compound	space group	theory	density [g/cm³]	energy above competing phases [meV/atom]	cohesive energy [eV/atom]	states at Fermi level [per eV per atom]
NbFeB2 (niobium iron boride)	Pnma	r2SCAN	7.22	12	6.46	0.21